First-principles data

r²SCAN+rVV10 predicts that C11H10BF2IN2 (P-1, triclinic) has a cell volume (54 atoms) of 556.2 Å³.